Formula & Space group & System & Theory & ε_⊥ (normal to the (0001) plane) [%] \\
\hline
HfTiS2Se2 & P-3m1 & -1% (0001) biaxial strain & r2SCAN+D3(BJ) & 0.453 \\